First-principles data

Q: What does strained cells' stresses (r²SCAN+rVV10) give for antiperovskite Sr3SbN in Pm-3m, cubic (temperature: 600, bands: hse06, carriers: holes, doping: 19)?
A: The longitudinal modulus, as AMSET was given it is 109 GPa.